DFT results

Tl2U2SnSe6 (space group C2/m) was studied in r²SCAN+rVV10, where its density equals 7.07 g/cm³.